When the AgGaTe₂ (110)/rhombohedral GeTe (112̄0) interface is calculated with r2SCAN+rVV10, the ideal work of separation is 0.64 J m-2, the shortest interatomic distance across the interface is 2.66 angstrom and the interface dipole (ID) is -0.05 eV.

When CaO₂ (I4/mmm) is calculated with diffusion Monte Carlo on cohesion (with LDA's fixed nodes), the DMC cohesive energy is 4.46 eV atom⁻¹.

When TiHf₃S₈ (R3̄m) is calculated with r2SCAN+rVV10, the energy above the hull (EAH) is 21 meV per atom, the cohesive energy is 5.84 eV atom⁻¹, the volumetric mass density is 5.24 g/cm^3 and the ΔHf (incl. SOC) is -1.711 eV atom⁻¹.

When a slab cut parallel to the (010) plane of AgNiSe₃ (thickness: approx. 12 Å, indexing: ordered cell, substitution: Te for outermost Se) is calculated with HSE06, the vacuum work function is 4.97 eV.

We ran r²SCAN on Ni₂Pd₂TiHf₂As₄ (Pm) and found that its enthalpy of formation is -0.83 eV atom⁻¹.

When GaNi₉Sb₂ (P4/mmm) is calculated with r²SCAN, the elastic tensor component C11 is 295 GPa, the elastic tensor component C12 is 139 GPa, the elastic tensor component C13 is 150 GPa, the elastic tensor component C33 is 278 GPa, the elastic tensor component C44 is 104 GPa and the elastic tensor component C66 is 95.6 GPa.

We ran r2SCAN+U+rVV10 on Mn₂NaCsBr₆ (C2/c) and found that its mean atoms-in-molecules (AIM) charge on Cs is 0.85 e, its mean atoms-in-molecules (AIM) charge on Na is 0.88 e, its mean atoms-in-molecules (AIM) charge on Mn is 1.32 e and its mean atoms-in-molecules (AIM) charge on Br is -0.73 e.

We ran HSE06+D3 on C2Cl4N3P (Cmcm) (at 1.5 GPa) and found that its a-axis length is 6.878 angstrom, its b-axis lattice constant is 12.61 angstrom, its lattice parameter c is 8.414 angstrom, its volumetric mass density is 2.173 g/cm^3, its mean NN distance is 1.549 angstrom and its shortest N–X distance (X in the first shell) is 1.302 angstrom.

We ran r²SCAN on CrZnN₂ (Pna2₁) (T = 600 K) and found that its lattice thermal conductivity (kL) is 13 W/m·K, its lattice contribution to thermal conductivity in the isotopically pure limit is 14 W/m·K, its κL at 100 nm grain size is 6.8 W/m·K, its thermal diffusivity due to phonons is 3.9 mm²/s, its volumetric specific heat at constant volume is 3.40 MJ/(m³ K) and its heat-capacity-weighted anharmonic linewidth (% of frequency) is 2.7.

When Ba₂ZnB₂O₆ (C2/m) is calculated with HSE06, the electronic dielectric constant is 3.30, the refr. index is 1.82, the birefringence magnitude is 0.107, the normal-incidence reflectivity from ε∞ is 0.084 and the clamped-ion polarisability is 14.4 Å³ per formula unit.

We ran r2SCAN+rVV10 on Cc Cu2GeS3(010) on F-43m SiC(110) and found that its ideal work of separation is 2.00 J m-2, its shortest interatomic distance across the interface is 1.83 angstrom and its interface dipole (ID) is 0.229 eV.

When AgMg₂ (P6̄2m) is calculated with r²SCAN, the enthalpy of formation is -0.14 eV atom⁻¹.

We ran r²SCAN on Ta₃ScNa₆Si₆O₂₄ (P1) and found that its total magnetic moment per atom is 0.00 μ_B/atom.

We ran r²SCAN on Nb4CrRu3 (P4/mmm) and found that its average interband contribution to Im(ε) in the 800–2500 nm range is 45.

When Rh2O3(II)-type Fe₂O₃ is calculated with r2SCAN+U, the per-axis rms displacement of Fe atoms from equilibrium at 0 K is 0.039 angstrom and the per-axis rms displacement of O atoms from equilibrium at 0 K is 0.053 angstrom.

When InCu₃La₃ (Cmcm) is calculated with r²SCAN, the Vzz(In) is -3.03 ×10²¹ V/m², the EFG asymmetry parameter η at the In site is 0.44, the abs(CQ) for In is 56.6 MHz and the highest ν_NQR(In) is 9.29 MHz.

We ran r2SCAN with spin–orbit coupling on p-type conduction in PbCuEr (P6₃mc) (remark: The undoped crystal's own electrons and holes change the coefficient by 10 μV/K or more up to 10²⁰ per cm³ at 300 K, up to 10²¹ at 600 K and up to 10²¹ at 900 K, and the second set's often at heavier doping and lower temperature too. Those values, of which some even have their sign reversed, hang on the overlap, and on giving electrons and holes the same relaxation time. r2SCAN can close a real gap. In the DFT code and without spin-orbit coupling, HSE06 gives these bands no gap) and found that its S at carrier concentration 1e+18 cm⁻³ and T = 900 K is -34 uV/K, its S at carrier concentration 1e+19 cm⁻³ and T = 900 K is -33 uV/K, its S at carrier concentration 1e+20 cm⁻³ and T = 900 K is -32 uV/K and its S at carrier concentration 1e+21 cm⁻³ and T = 900 K is 7 uV/K.

We ran r²SCAN on BiP₅ (P2₁/m) and found that its elastic shear modulus is 32 GPa and its E-modulus is 77 GPa.

When AlCo₃Y₃ (Cmcm) is calculated with r²SCAN, the product of resistivity and electron mean free path along the least favourable axis is 42.5 ×10⁻¹⁶ Ω m² and the spin polarization of the current is 22 %.

When p-type conduction in Zn₅Te₄S (Imm2) is calculated with r2SCAN with spin–orbit coupling, the S at carrier concentration 1e+18 cm⁻³ and T = 300 K is 430 uV/K, the S at carrier concentration 1e+19 cm⁻³ and T = 300 K is 243 uV/K, the S at carrier concentration 1e+20 cm⁻³ and T = 300 K is 85 uV/K and the S at carrier concentration 1e+21 cm⁻³ and T = 300 K is 26 uV/K.

When Ba₄P₂S (Fd3̄m) is calculated with PET-OMAD-S (machine-learned potential), the Voigt–Reuss–Hill shear modulus is 4.16 GPa, the E_VRH is 11.89 GPa, the elastic tensor component C11 is 30.60 GPa, the elastic tensor component C12 is 27.54 GPa, the elastic tensor component C44 is 7.90 GPa and the Poisson's ratio (Hill) is 0.431.

We ran r2SCAN+rVV10 on a-TiNbGaZrOx (Ti:Nb:Ga:Zr = 67:17:9:7) (remark: a learned potential made the glass) and found that its minimum thermal conductivity κ_min at 300 K from the Cahill model is 1.1 W/m·K, its κ_min (Cahill-Pohl, high-T limit) is 1.3 W/m·K, its vL is 6.12 km s⁻¹ and its shear-wave velocity VS is 3.21 km s⁻¹.

We ran r²SCAN on a (101̄0)-oriented MoN₂ surface (P6̄m2) (Mo termination above 2 N and, on the other side, 2 N termination above Mo) and found that its surface energy averaged over both terminations is 2.82 J m-2 and its average isotropic surface stress (positive = tensile) is 2.3 N/m.

When C₁₀H₁₈Cl₂O₂ (P2₁) is calculated with r2SCAN+rVV10, the energy above the hull (EAH) is 111 meV per atom, the cohesive energy is 4.30 eV atom⁻¹ and the volumetric mass density is 1.46 g/cm^3.